DFT results

According to PBEsol, Co2 Fe1 Ni2 (No. 166) has a unit-cell volume (hexagonal axes) of 158.0 Å³ and a number of atoms in the cell of 15. At the r2SCAN level, As5 B3 In4 N2 (No. 160) shows a unit-cell volume (hexagonal axes) of 738.8 Å³ and a number of atoms in the cell of 42. At the r2SCAN+D3(BJ) level, O4 Pb1 Sr2 (No. 55) shows a unit-cell volume of 218.4 Å³, a number of atoms in the cell of 14 and a volume per atom of 15.60 Å³. At the MACE-MPA-0 (machine-learned potential) level, Ag2 K1 O4 P1 (No. 121) shows a unit-cell volume (16 atoms) of 244.3 Å³ and a volume per atom of 15.27 Å³. At the rigid-ion Morse (force field) level, Ge1 O8 Si1 Zr2 (No. 82) shows a unit-cell volume of 246.0 Å³ and a number of formula units Z of 2. At the PBEsol level, B5N3As2 (Imm2) shows a unit-cell volume of 171.2 Å³, a number of atoms in the cell of 20 and a volume per atom of 8.562 Å³. At the r2SCAN+rVV10 level, H6 Ra2 Ru1 (No. 164) shows a unit-cell volume (9 atoms) of 128.2 Å³. At the r2SCAN+SOC level, Ba1 K1 Mo6 Te6 (No. 174) shows a unit-cell volume (Z = 1) of 375.2 Å³. According to PBEsol, Br1 F2 K3 (No. 71) has a unit-cell volume (Z = 2) of 298.2 Å³. At the LDA level, Se1 Sn1 Te4 Zn4 (No. 99) shows a unit-cell volume of 252.1 Å³ and a number of formula units Z of 1. At the PBEsol level, Na1 P4 Rh3 Tc3 (No. 187) shows a unit-cell volume of 151.4 Å³ and a number of atoms in the cell of 11. According to r2SCAN, Na2LiAs (P63/mmc) has a unit-cell volume (Z = 2) of 171.7 Å³ and a volume per atom of 21.46 Å³. At the r2SCAN level, Cu17AlP9 (I-4m2) shows a unit-cell volume of 743.0 Å³ and a number of atoms in the cell of 54. According to LDA, C1 Si7 (No. 115) has a unit-cell volume (Z = 1) of 135.9 Å³. At the r2SCAN level, Ge2 Si2 Ti1 Zr1 (No. 5) shows a unit-cell volume of 194.3 Å³ and a number of formula units Z of 2. According to HSE06, Ba1 O8 Se2 Tl2 (No. 166) has a unit-cell volume (hexagonal axes) of 694.4 Å³, a number of formula units Z of 3 and a volume per atom of 17.80 Å³. According to LDA, Mg1 N6 Sr2 Zr3 (No. 12) has a unit-cell volume (24 atoms) of 315.2 Å³. According to rMS-RPBEl, Nb1 Ni2 (No. 191) has a unit-cell volume (3 atoms) of 38.46 Å³ and a volume per atom of 12.82 Å³. At the MEAM (force field) level, Co1 Fe2 Ni4 (No. 160) shows a unit-cell volume (hexagonal axes) of 236.1 Å³ and a number of formula units Z of 3. According to r2SCAN+rVV10, Br2 Cs1 In1 (No. 25) has a unit-cell volume of 142.2 Å³ and a number of formula units Z of 1. According to PBE, Eu4Cu2S5 (P-3m1) has a unit-cell volume of 240.1 Å³, a number of formula units Z of 1 and a volume per atom of 21.83 Å³. At the HISS level, Sb1 Y1 Zn6 (No. 123) shows a unit-cell volume (8 atoms) of 154.3 Å³. At the MEAM (force field) level, Fe3 Ni2 (No. 71) shows a unit-cell volume (10 atoms) of 115.9 Å³. At the HSE06 level, Al1 N2 W1 (No. 156) shows a unit-cell volume of 43.82 Å³, a number of formula units Z of 1 and a volume per atom of 10.96 Å³. At the rev-vdW-DF2 level, GeBi3SbTe7 (P3m1) shows a unit-cell volume of 394.8 Å³ and a number of formula units Z of 1. According to BLYP, Bi2 O1 Pb4 (No. 139) has a unit-cell volume (Z = 2) of 453.1 Å³. According to r2SCAN+rVV10, Ca3 H2 N9 Y8 (No. 12) has a unit-cell volume (Z = 2) of 651.6 Å³. According to BLYP, Mo1 O5 V1 (No. 85) has a unit-cell volume of 229.5 Å³ and a number of formula units Z of 2. At the PBE level, Al3 In1 O8 Zn2 (No. 166) shows a unit-cell volume (hexagonal axes) of 449.5 Å³ and a number of formula units Z of 3. According to PBEsol, CaPdP (Pmc21) has a unit-cell volume of 232.0 Å³ and a number of atoms in the cell of 12. At the r2SCAN level, Al5 As5 Ba2 (No. 156) shows a unit-cell volume of 310.0 Å³ and a number of formula units Z of 1. At the SevenNet-l3i5 (machine-learned potential) level, C3 Hf2 Ta2 (No. 12) shows a unit-cell volume of 186.4 Å³ and a number of atoms in the cell of 14.